Simulation summary

formula, space group, method, Mn quadrupolar coupling magnitude [MHz], Mn NQR frequency ν_NQR (highest line) [MHz]
KMn2Cr3Te8, #12, r2SCAN+rVV10, 11.0, 3.23